First-principles data

BaHgO₂ (barium mercury oxide) (R3̄m, rhombohedral) by r2SCAN -> phonon contribution to the entropy (T = 50 K) 26.8 J/(mol K), phonon contribution to the entropy (T = 100 K) 59.6 J/(mol K), phonon contribution to the entropy (T = 200 K) 107.2 J/(mol K), phonon contribution to the entropy (T = 298 K) 140.4 J/(mol K), phonon contribution to the entropy (T = 600 K) 204.8 J/(mol K), phonon contribution to the entropy (T = 1000 K) 254.4 J/(mol K)
La2Pd9Al (Cmmm) by r2SCAN -> energy above the convex hull 20 meV/atom, cohesive energy (E_coh) 4.78 eV atom⁻¹, density of states at the Fermi level 0.41 per eV per atom, band-structure Sommerfeld coefficient γ_band 11.6 mJ/(mol K²), volumetric mass density 9.53 g/cm³
intermetallic CrRh₄ (I4/m, tetragonal), -0.5% uniaxial strain along [100] by PBEsol+DMFT -> Sommerfeld coefficient 32.520 mJ/(mol K²)
Nb₂CSb MAX phase by PBEsol+DMFT -> Sommerfeld coefficient 7.416 mJ/(mol K²)
intermetallic Al₃TiRh₄ (P4/mmm, tetragonal) by PBEsol+DMFT -> Sommerfeld coefficient 12.816 mJ/(mol K²)
La₂OsRhSi₄ (lanthanum osmium rhodium silicide) (Amm2, orthorhombic) by PBEsol+DMFT -> Sommerfeld coefficient 8.408 mJ/(mol K²)
RbCoPaS₃ (rubidium cobalt protactinium sulfide) (Cmcm, orthorhombic) by r2SCAN -> energy above the convex hull 11 meV/atom, cohesive energy (E_coh) 4.96 eV atom⁻¹, density of states at the Fermi level 0.21 per eV per atom, band-structure Sommerfeld coefficient γ_band 3.06 mJ/(mol K²), volumetric mass density 5.35 g/cm³, formation energy per atom including spin-orbit coupling -1.510 eV atom⁻¹
Cd₂ZnSe₃ (cadmium zinc selenide) (Imm2, orthorhombic) by r²SCAN+rVV10 -> phonon contribution to the entropy (T = 50 K) 43.8 J/(mol K), phonon contribution to the entropy (T = 100 K) 102.0 J/(mol K), phonon contribution to the entropy (T = 200 K) 188.4 J/(mol K), phonon contribution to the entropy (T = 298 K) 244.2 J/(mol K), phonon contribution to the entropy (T = 600 K) 346.8 J/(mol K), phonon contribution to the entropy (T = 1000 K) 422.4 J/(mol K)
Ca₂MoNi₃P₄ (calcium molybdenum nickel phosphide) (P4̄m2, tetragonal) by r2SCAN -> energy above the convex hull 69 meV/atom, cohesive energy (E_coh) 4.58 eV atom⁻¹, density of states at the Fermi level 0.29 per eV per atom, band-structure Sommerfeld coefficient γ_band 6.7 mJ/(mol K²), volumetric mass density 5.26 g/cm³
Ca3TlN (Pm-3m) by r2SCAN -> energy above the convex hull 27 meV/atom, cohesive energy (E_coh) 3.39 eV atom⁻¹, density of states at the Fermi level 0.55 per eV per atom, band-structure Sommerfeld coefficient γ_band 6.50 mJ/(mol K²), volumetric mass density 4.73 g/cm³, formation energy per atom including spin-orbit coupling -0.803 eV atom⁻¹
PaTcPO (P4/nmm, tetragonal) by r2SCAN -> energy above the convex hull 10 meV/atom, cohesive energy (E_coh) 6.75 eV atom⁻¹, density of states at the Fermi level 0.40 per eV per atom, band-structure Sommerfeld coefficient γ_band 3.76 mJ/(mol K²), volumetric mass density 10.17 g/cm³, formation energy per atom including spin-orbit coupling -2.040 eV atom⁻¹
Sr2Au3Al5 (Ibam) by r2SCAN -> energy above the convex hull 4 meV/atom, cohesive energy (E_coh) 3.80 eV atom⁻¹, density of states at the Fermi level 0.39 per eV per atom, band-structure Sommerfeld coefficient γ_band 9.3 mJ/(mol K²), volumetric mass density 7.05 g/cm³, formation energy per atom including spin-orbit coupling -0.641 eV atom⁻¹
VSeS (R3̄m, rhombohedral) by PBEsol+DMFT -> Sommerfeld coefficient 9.882 mJ/(mol K²)
CrNi2Rh (P4/mmm) by r2SCAN -> cohesive energy (E_coh) 4.60 eV atom⁻¹, density of states at the Fermi level 1.20 per eV per atom, band-structure Sommerfeld coefficient γ_band 11.36 mJ/(mol K²), volumetric mass density 9.46 g/cm³
NiTe (nickel telluride) (R3m, rhombohedral), on the lattice of PdTe by PBEsol+DMFT -> Sommerfeld coefficient 4.506 mJ/(mol K²)
intermetallic MgTaRuIr (F4̄3m, cubic) by PET-OMAD-S (machine-learned potential) -> lowest optical phonon frequency at Γ (imaginary shown as negative) 155.6 cm-1, mean linear expansion coefficient α at 300 K 7.117 ppm/K, thermodynamic Grüneisen parameter γ_th at 300 K 1.838, C_p at 300 K 92.80 J/(mol K), entropy at 298.15 K 118.68 J/(mol K)
Sc₆In₂C (scandium indium carbide) (Fm3̄m, cubic) by r2SCAN -> energy above the convex hull 13 meV/atom, cohesive energy (E_coh) 4.67 eV atom⁻¹, density of states at the Fermi level 0.62 per eV per atom, band-structure Sommerfeld coefficient γ_band 13.23 mJ/(mol K²), volumetric mass density 4.53 g/cm³
intermetallic MoRu₂Al (P4/mmm, tetragonal) by PBEsol+DMFT -> Sommerfeld coefficient 6.304 mJ/(mol K²)
In6TeO12 (R-3) by r²SCAN, harmonic -> r2SCAN vibrational entropy at 298 K 388 J/(mol K), highest Γ-point phonon frequency without LO-TO splitting (r2SCAN) 725 cm-1, largest-magnitude imaginary frequency in the r2SCAN phonon spectrum (shown as negative, 0 if none) 0 cm-1, lowest zone-center optical phonon frequency from r2SCAN (imaginary modes shown as negative) 95 cm-1, mean vibrational frequency from the r²SCAN functional 345 cm-1, zero-point energy (r2SCAN) 64.2 meV/atom
Co5GaBC (Imm2) by PBEsol+DMFT -> Sommerfeld coefficient 36.856 mJ/(mol K²)
YbCoGe₂ (ytterbium cobalt germanide) (Cmcm, orthorhombic) by r2SCAN -> energy above the convex hull 13 meV/atom, cohesive energy (E_coh) 4.13 eV atom⁻¹, density of states at the Fermi level 0.86 per eV per atom, band-structure Sommerfeld coefficient γ_band 8.12 mJ/(mol K²), volumetric mass density 8.94 g/cm³, formation energy per atom including spin-orbit coupling -0.516 eV atom⁻¹
ZrMnZn17 (R3m) by r2SCAN -> energy above the convex hull 37 meV/atom, cohesive energy (E_coh) 1.87 eV atom⁻¹, density of states at the Fermi level 0.23 per eV per atom, band-structure Sommerfeld coefficient γ_band 10.3 mJ/(mol K²), volumetric mass density 7.42 g/cm³
intermetallic La₃Au₈In₃ (Immm, orthorhombic) by r2SCAN -> energy above the convex hull 54 meV/atom, cohesive energy (E_coh) 4.00 eV atom⁻¹, density of states at the Fermi level 0.51 per eV per atom, band-structure Sommerfeld coefficient γ_band 16.7 mJ/(mol K²), volumetric mass density 12.1 g/cm³, formation energy per atom including spin-orbit coupling -0.697 eV atom⁻¹
intermetallic CuAg₇ (P4/mmm, tetragonal) by r2SCAN -> energy above the convex hull 32 meV/atom, cohesive energy (E_coh) 2.97 eV atom⁻¹, density of states at the Fermi level 0.26 per eV per atom, band-structure Sommerfeld coefficient γ_band 4.96 mJ/(mol K²), volumetric mass density 10.26 g/cm³